With PBE, we obtain for I5 Lu4 Na1 O4 in Pm, No. 6 a unit cell volume (Z = 1) of 419.2 Å³.
Calculations on Bi1 Cs1 O5 Sr2 in Immm, No. 71 with PBEsol yield a unit cell volume (18 atoms) of 314.6 Å³.
Calculations on Hf1 Mo1 S2 Te2 in Cm, No. 8 with rev-vdW-DF2 yield a unit cell volume of 279.5 Å³, a number of formula units Z of 2 and a volume per atom of 23.29 Å³.
With PBEsol, we obtain for Ga1 In1 P2 in P3m1, No. 156 a unit cell volume of 90.56 Å³, a number of formula units Z of 1 and a volume per atom of 22.64 Å³.
With PET-OMat-S (machine-learned potential), we obtain for BeGeAs2 in I-42d a unit cell volume of 325.1 Å³ and a number of atoms in the cell of 16.
Calculations on Mn1 Ni1 Zr1 in Imma, No. 74 with r2SCAN yield a unit cell volume of 182.9 Å³, a number of atoms in the cell of 12 and a volume per atom of 15.24 Å³.
Calculations on Mo2 Ru1 W1 in Fm-3m, No. 225 with SevenNet-0 (machine-learned potential) yield a unit cell volume (16 atoms) of 248.7 Å³.
With r2SCAN, we obtain for N2 Nb1 Ta1 in Cmc21, No. 36 a unit cell volume of 173.0 Å³ and a number of formula units Z of 4.